CuHf$_6$N$_4$ in Cmcm was studied in DFT (r2SCAN), where its cell volume V (44 atoms) equals 591.8 Å³.

Within DFT (r2SCAN), Nb$_5$Se$_4$ in I4/m is found to have a unit cell volume (18 atoms) of 340.9 Å³.

fluorite CaF$_2$ was studied in DFT (PBE), where its volume of the conventional unit cell equals 167.4 Å³ and its number of formula units Z equals 4.

MoPdS$_4$ in P2$_1$/c was studied in DFT (PBEsol), where its conventional cell volume (Z = 2) equals 193.4 Å³.

Within hybrid DFT (HSE06), RbLiSnCl$_6$ in P312 is found to have a unit cell volume of 276.3 Å³ and a number of formula units Z of 1.

Within DFT (r2SCAN), Rb2BaTe2O8 in R-3m is found to have a unit-cell volume (hexagonal axes, Z = 3) of 729.3 Å³.

Sr4Pt2Cd6Al5Ga3 in Fmm2 was studied in DFT (r2SCAN), where its conventional cell volume (80 atoms) equals 1832 Å³ and its volume per atom equals 22.89 Å³.

Within DFT (r2SCAN), Ag$_3$Sn in P6$_3$/mmc is found to have a unit cell volume of 151.1 Å³ and a number of atoms in the cell of 8.

Within hybrid DFT (HSE06), BeAg₂GeO₄ in I4̄ is found to have a volume of the conventional unit cell of 189.8 Å³ and a number of atoms in the cell of 16.

Within DFT (r2SCAN), RbK2NaCl4 in P2/m is found to have a volume of the conventional unit cell of 242.8 Å³ and a number of atoms in the cell of 8.

Tl2TeCl4Br2 in I4/mmm was studied in hybrid DFT (HSE06), where its unit cell volume equals 575.1 Å³ and its number of formula units Z equals 2.

Within DFT (PBEsol), SrMg$_2$F$_6$ in P$\bar{3}$1m is found to have a unit-cell volume (Z = 1) of 122.4 Å³.